r2SCAN gives the (100) surface of BiIrS (space group P213) (ending in BiS over Ir) a filled surface states above valence top of 0.26 eV, an empty surface states below conduction bottom of 0.27 eV and a tensile surface stress averaged over directions of 0.1 N/m.